Simulation summary

HfV<sub>2</sub>Ru<sub>5</sub>B<sub>2</sub> in P4/mbm | r²SCAN | Hf 5d orbital occupancy per atom: 3.0 | centroid of the occupied Hf 5d PDOS (E<sub>F</sub> = 0): -2.88 eV | V 3d orbital occupancy per atom: 3.7 | centroid of the occupied V 3d PDOS (E<sub>F</sub> = 0): -1.81 eV | Ru 4d orbital occupancy per atom: 7.3 | centroid of the occupied Ru 4d PDOS (E<sub>F</sub> = 0): -2.87 eV
Ag<sub>4</sub>ClF<sub>3</sub> in Pmmn | r²SCAN | Ag 4d orbital occupancy per atom: 9.9 | occupied Ag 4d band centre relative to the VBM: -1.98 eV | Cl 3p orbital occupancy per atom: 5.5 | occupied Cl 3p band centre relative to the VBM: -4.70 eV | F 2p orbital occupancy per atom: 5.7 | occupied F 2p band centre relative to the VBM: -3.93 eV
TiNiRhPt in Pmmm | r²SCAN | Ti 3d orbital occupancy per atom: 2.8 | centroid of the occupied Ti 3d PDOS (E<sub>F</sub> = 0): -2.85 eV | Ni 3d orbital occupancy per atom: 8.8 | centroid of the occupied Ni 3d PDOS (E<sub>F</sub> = 0): -1.99 eV | Rh 4d orbital occupancy per atom: 8.3 | centroid of the occupied Rh 4d PDOS (E<sub>F</sub> = 0): -2.96 eV
Ti<sub>3</sub>Mn<sub>3</sub>GeSi<sub>2</sub> in P-62m | r²SCAN | Ge 4p orbital occupancy per atom: 3.4 | centroid of the occupied Ge 4p PDOS (E<sub>F</sub> = 0): -3.69 eV | Si 3p orbital occupancy per atom: 3.3 | centroid of the occupied Si 3p PDOS (E<sub>F</sub> = 0): -3.28 eV